Computed values

compound	symmetry	method	result
LaSc2Ni9	R-3m	r2SCAN+SOC	μ_orb of Sc (spins ∥ c) -0.002 Bohr magnetons; Sc orbital moment for magnetization along the a axis -0.002 Bohr magnetons
CuGaIrMn	F-43m, No. 216	r2SCAN+SOC	μ_orb of Ir (spins ∥ [110]) 0.005 Bohr magnetons
BaMnF6	R-3m	r2SCAN+SOC	Mn orbital moment for magnetization along the a axis -0.018 Bohr magnetons
Fe2NiPt	I-4m2, No. 119	r2SCAN+SOC	μ_orb of Ni (spins ∥ c) 0.052 Bohr magnetons; μ_orb of Pt (spins ∥ c) 0.091 Bohr magnetons